Computed values

| Formula | Symmetry | Functional | ΔEf [eV/atom] | experiment |
|---|---|---|---|---|
| PaCoGe | C2/m | r²SCAN | -0.6 | - |
| ScAlCO | R3̄m | r²SCAN | -1.9 | - |
| Ba₃SiO | P6₃/m | HSE | -1.2 | - |
| Li2BaSiS4 | I-42m | r2SCAN+rVV10 | -1.6 | - |
| Co(OH)3 | Cm | r2SCAN+U+rVV10 | -1.1 | Co(OH)3 (phase not stated): formation enthalpy = -716.7 kJ/mol, or -1.061 eV/atom (298 K) |
| BaZnOS | Cmcm | r²SCAN | -2.1 | - |
| CuAlO₂ | R3̄m | r²SCAN | -2.0 | - |
| Li₅V₃O₈ | R3̄m | r²SCAN | -2.5 | - |
| ordered Rb₀.₅K₀.₅Cl | Fm3̄m | r2SCAN+rVV10 | -2.3 | - |
| LaAuOS | P4/nmm | r2SCANh | -2.1 | - |
| B4 MgS | - | r2SCAN+rVV10 | -1.6 | MgS (Fm-3m): formation enthalpy = -347 kJ/mol (298 K) |
| ordered Ga₀.₇₅Al₀.₂₅P | P4̄m2 | PET-OMAD-S (machine-learned potential) | -0.4 | - |
| Cr₂S₁₅ | R3 | GGA-PBE | -0.2 | - |
| YbTaO₄ | C2/c | GGA-PBE | -3.0 | - |
| Co₉P | Cmcm | r²SCAN | 0.0 | - |
| LiVMoF6 | R3 | r2SCAN+U | -2.9 | - |